DFT results

## Au2 Ca1 Ga1 Mg1 [I-4m2, tetragonal]
r2SCAN results
reflectance (450 nm): 54 %
reflectance (550 nm): 78 %
reflectance (633 nm): 82 %
reflectance (650 nm): 81 %

## Nb2 Pt1 Si2 [C2/m, monoclinic]
r2SCAN results
reflectance (450 nm): 49 %
reflectance (550 nm): 51 %
reflectance (633 nm): 52 %
reflectance (650 nm): 53 %

## In3 Ru1 Y1 [Pm-3m, cubic]
r2SCAN results
reflectance (450 nm): 43 %
reflectance (550 nm): 53 %
reflectance (633 nm): 55 %
reflectance (650 nm): 54 %

## Al1 La2 Si3 [Imm2, orthorhombic]
r2SCAN results
reflectance (450 nm): 44 %
reflectance (550 nm): 49 %
reflectance (633 nm): 52 %
reflectance (650 nm): 53 %

## Pt4 Sc5 Zr1 [P4/mmm, tetragonal]
r2SCAN results
reflectance (450 nm): 37 %
reflectance (550 nm): 57 %
reflectance (633 nm): 66 %
reflectance (650 nm): 66 %

## Fr1 Pd2 Sb1 [Pmmn, orthorhombic]
r²SCAN+rVV10 results
reflectance (450 nm): 40 %
reflectance (550 nm): 34 %
reflectance (633 nm): 41 %
reflectance (650 nm): 41 %

## Sc6NiGe2 [P-62m]
r2SCAN results
reflectance (450 nm): 46 %
reflectance (550 nm): 44 %
reflectance (633 nm): 40 %
reflectance (650 nm): 43 %

## Ca2 P3 Rh3 [Immm, orthorhombic]
r2SCAN results
reflectance (450 nm): 48 %
reflectance (550 nm): 48 %
reflectance (633 nm): 54 %
reflectance (650 nm): 55 %

## CrPt6Ga [P4/mmm]
r2SCAN results
reflectance (450 nm): 62 %
reflectance (550 nm): 59 %
reflectance (633 nm): 61 %
reflectance (650 nm): 61 %

## Ga8 Ni4 Sc1 [I4/mmm, tetragonal]
r2SCAN results
reflectance (450 nm): 52 %
reflectance (550 nm): 54 %
reflectance (633 nm): 51 %
reflectance (650 nm): 52 %

## S1 Sc2 Te1 [P6_3/mmc, hexagonal]
r2SCAN results
reflectance (450 nm): 30 %
reflectance (550 nm): 45 %
reflectance (633 nm): 48 %
reflectance (650 nm): 48 %

## Au2 In1 Y1 [P6_3/mmc, hexagonal]
r2SCAN results
reflectance (450 nm): 45 %
reflectance (550 nm): 47 %
reflectance (633 nm): 45 %
reflectance (650 nm): 44 %